DFT results

* GaAlSb2 (P3m1): r2SCAN+rVV10 net magnetic moment 0.00 μB/formula unit
* Hg3In6P7Se2 (Imm2): r2SCAN+rVV10 net magnetic moment 0.00 μB/formula unit